Simulation summary

Task: estimate the the Bethe-Salpeter equation (on r2SCAN's bands, from G0W0's gap) result for SrAl4O7 (space group C2/c) (gap: G0W0).
Answer: calculated photon energy of the first bright exciton (counted from G0W0's gap) 6.25 eV

Task: estimate the the Bethe-Salpeter equation (on r2SCAN's bands, from G0W0's gap) result for F₂OSn₂ (space group C2/m) (gap: G0W0).
Answer: calculated photon energy of the first bright exciton (counted from G0W0's gap) 3.81 eV

Q: What does the Bethe-Salpeter equation (on r2SCAN's bands, from G0W0's gap) give for Ba₂BeLi₂O₁₄Si₅ (space group C2) (gap: G0W0)?
A: The calculated photon energy of the first bright exciton (counted from G0W0's gap) is 7.66 eV.

Q: What does the Bethe-Salpeter equation (on r2SCAN's bands, from G0W0's gap) give for AsBF₇Rb (space group P-1)?
A: The calculated photon energy of the first bright exciton (counted from G0W0's gap) is 7.51 eV.